When ScAlCO in R-3m is calculated with DFT-HSE06, the total magnetic moment is 0.00 μB/formula unit.

We ran DFT-HSE06 on HgWO4 in C2/c and found that its total magnetic moment is 0.00 μB/formula unit.

When Zn7Be8IrS16 in P1 is calculated with r²SCANh, the total magnetic moment is 0.00 μB/formula unit.

When Mn2IrAu2 in I4/mmm is calculated with DFT-r2SCAN, the total magnetic moment is 0.00 μB/formula unit.